Computed values

Calculations on Sn8SiC (space group Imm2) with r2SCAN+rVV10 yield a conventional cell volume of 580.3 Å³ and a number of formula units Z of 2.
With HSE06 hybrid DFT, we obtain for Zn3SiO5 (space group P1) a cell volume of 113.6 Å³, a number of atoms in the cell of 9 and a volume per atom of 12.62 Å³.
Calculations on Sn2Ni3Pd3 (space group Pmm2) with DFT (PBE) yield a unit cell volume of 121.3 Å³ and a number of formula units Z of 1.
With DFT (PBEsol), we obtain for BiCaO2Cl (space group P2_1/m) a cell volume (10 atoms) of 193.8 Å³.
With DFT (PBEsol), we obtain for RbCdBiBrCl5 (space group P1) a unit cell volume (9 atoms) of 300.9 Å³ and a volume per atom of 33.44 Å³.
With r2SCAN meta-GGA, we obtain for Ta2Ti3Sb (space group P-3m1) a unit cell volume of 106.9 Å³ and a number of atoms in the cell of 6.
With r2SCAN meta-GGA, we obtain for CuRu4Ta3 (space group Pmmm) a cell volume V of 120.6 Å³ and a number of atoms in the cell of 8.
Calculations on Pb3PtS7Te (space group R3m) with MACE-MPA-0 (machine-learned potential) yield a volume of the unit cell (hexagonal axes, Z = 3) of 1011 Å³.